Computed values

WInO$_{4}$ (P$\bar{3}$m1) by r2SCAN => formation energy -2.0 eV/atom
KAlWO$_{5}$ (C2/c) by r2SCAN => formation energy -2.6 eV/atom
Ca$_{4}$ZnPb$_{2}$ (R$\bar{3}$m) by LDA (remark: doubtful: it includes the strain energy of another functional's geometry) => formation energy -0.5 eV/atom
CaIr$_{2}$Zn$_{9}$ (I4$_{1}$/amd) by r2SCAN => formation energy -0.3 eV/atom
CaGd2O4 (Fd-3m) by r2SCAN => formation energy -3.5 eV/atom
Ta$_{3}$GeC (Cmcm) by r2SCAN => formation energy -0.6 eV/atom
MoPAs (C2/m) by OFR2 => formation energy -0.4 eV/atom
ZrTi2Pt9 (P4/mmm) by r2SCAN => formation energy -1.0 eV/atom